Simulation summary

hybrid DFT (HSE06) gives the lanthanum magnesium oxide La2MgO4 (space group Cmce) a total spin moment per formula unit of 0.00 μB.
r2SCAN+rVV10 gives the zirconium titanium sulfide Zr5Ti9S28 (space group P2/m) a total spin moment of 0.00 μB/formula unit.
DFT (r2SCAN) predicts that the lithium cobalt selenide LiCo2Se2 (space group P-4m2) (remark: the magnetic order is undecided) has a net magnetic moment of 0.00 μB per formula unit.
PBEsol+SOC predicts that intermetallic TiTaCd2 (space group P4/mmm) (remark: another spin order may be lower) has a net magnetic moment per formula unit of 0.91 μB.
hybrid DFT (HSE06) gives Eu4SSe2Te (space group Cmmm) (remark: another spin order may be lower) a magnetic moment per formula unit of 28.0 μB.
DFT (r2SCAN) predicts that TiNi2Si2 (space group I4/mmm) (remark: the magnetic order is undecided) has a net magnetic moment of 0.36 μB/formula unit.
DFT (r2SCAN) predicts that intermetallic NaSc2Nb4Co (space group P4/nmm) has a net moment of 0.00 μB per formula unit.
hybrid DFT (HSE06) predicts that RbLa2CuW4O16 (space group P1) has a net moment of 0.00 μB per formula unit.
hybrid DFT (HSE06) predicts that the lutetium tantalum oxide LuTaO4 (space group P2_1) has a total spin moment of 0.00 μB/formula unit.
DFT (r2SCAN) predicts that Ba8Sr7Pd(O2)16 (space group P1) has a net magnetic moment of 0.00 μB/formula unit.
DFT (r2SCAN) gives intermetallic MnNi2Al3 (space group Cmmm) (remark: the magnetic order is undecided) a net moment of 3.36 μB per formula unit.
DFT (r2SCAN) gives the gallium ruthenium oxide GaRuO4 (space group P2/c) a net moment per formula unit of 0.00 μB.
DFT (r2SCAN) predicts that the rubidium manganese fluoride RbMn4F13 (space group I-4) (remark: another spin order may be lower) has a total magnetic moment of 16.00 μB/formula unit.
DFT (r2SCAN) predicts that SiNF (space group Pca2_1) has a net magnetic moment of 0.00 μB per formula unit.
DFT-PBEsol gives the hafnium zirconium vanadium oxide HfZrV2O8 (space group Pm) (remark: another spin order may be lower) a net magnetic moment per formula unit of 2.00 μB.
DFT (r2SCAN) predicts that La3Ga3Al2SnO14 (space group P321) has a magnetic moment per formula unit of 0.00 μB.
r2SCAN+D3(BJ) predicts that V2Ti2S5Se3 (space group Pm) (remark: another spin order may be lower) has a total spin moment per formula unit of 2.23 μB.
PW91 predicts that Mn2NCl (space group P-4m2) (remark: another spin order may be lower) has a net magnetic moment of 5.40 μB/formula unit.
r2SCANh gives NaSbO3 (space group Pm-3m) a net moment per formula unit of 0.00 μB.
DFT (r2SCAN) predicts that TbB3O6 (space group C2/c) (remark: 4f moments left out) has a total spin moment of 0.00 μB per formula unit.
DFT-PBE predicts that intermetallic ZrNbW (space group Imma) has a total spin moment per formula unit of 0.00 μB.
r2SCAN+rVV10 predicts that Zn2AlSbSe2 (space group P3m1) has a total magnetic moment of 0.00 μB/formula unit.
DFT (r2SCAN) predicts that CeAu2Si2 (space group I4/mmm) (remark: other calculations of this phase find no net moment) has a magnetic moment of 1.01 μB/formula unit.
TPSS predicts that Fe4STe3 (space group P4mm) (remark: other calculations of this phase find no net moment) has a total spin moment of 8.26 μB per formula unit.